Computed values

Formula; Space group; Functional; Result
rhombohedral CaLa2N; R-3m; r2SCAN+rVV10; "E above hull 46 meV atom⁻¹; atomisation energy per atom 4.63 eV per atom; N(EF) 0.81 per eV per atom; bare Sommerfeld coefficient 7.64 mJ/(mol K²); mass per unit volume 4.59 g/cm³"
tetragonal LaPt2GaAl; I-4m2; DFT (r2SCAN); "E above hull 19 meV atom⁻¹; atomisation energy per atom 5.47 eV per atom; N(EF) 0.61 per eV per atom; bare Sommerfeld coefficient 7.20 mJ/(mol K²); mass per unit volume 10.52 g/cm³; DFT+SOC formation energy -1.105 eV per atom"
TiTaWRh; F-43m; DFT (r2SCAN); "E above hull 72 meV atom⁻¹; atomisation energy per atom 6.90 eV per atom; N(EF) 0.31 per eV per atom; bare Sommerfeld coefficient 2.88 mJ/(mol K²); mass per unit volume 13.6 g/cm³; DFT+SOC formation energy -0.379 eV per atom"
orthorhombic HfMoN2; Pnma; DFT (r2SCAN); "E above hull 15 meV atom⁻¹; atomisation energy per atom 6.65 eV per atom; N(EF) 0.25 per eV per atom; bare Sommerfeld coefficient 2.40 mJ/(mol K²); mass per unit volume 11.59 g/cm³; DFT+SOC formation energy -1.255 eV per atom"
Ti4RhAu; P4/mmm; DFT (r2SCAN); "E above hull 30 meV atom⁻¹; atomisation energy per atom 5.11 eV per atom; N(EF) 0.49 per eV per atom; bare Sommerfeld coefficient 6.96 mJ/(mol K²); mass per unit volume 8.43 g/cm³; DFT+SOC formation energy -0.523 eV per atom"
rhombohedral Tm6SbO12; R-3; DFT (r2SCAN); "E above hull 19 meV atom⁻¹; N(EF) 0.41 per eV per atom; bare Sommerfeld coefficient 18.2 mJ/(mol K²); mass per unit volume 9.02 g/cm³; total moment (4f moments not included) 1 μB per formula unit; DFT+SOC formation energy -3.477 eV per atom"
orthorhombic Fe3Ta2S8; Pbam; DFT (r2SCAN); "E above hull 56 meV atom⁻¹; atomisation energy per atom 4.92 eV per atom; N(EF) 0.15 per eV per atom; bare Sommerfeld coefficient 4.5 mJ/(mol K²); mass per unit volume 5.20 g/cm³; DFT+SOC formation energy -0.798 eV per atom"
rhombohedral YAu4Zn3; R-3m; DFT (r2SCAN); "E above hull 45 meV atom⁻¹; atomisation energy per atom 3.24 eV per atom; N(EF) 0.37 per eV per atom; bare Sommerfeld coefficient 6.96 mJ/(mol K²); mass per unit volume 12.38 g/cm³; DFT+SOC formation energy -0.469 eV per atom"